Formula, Space group, Theory, Re(ε) at 633 nm, ε″(633 nm)
Sr2CaRh4As3, P-4m2, r²SCAN, 4.0, 15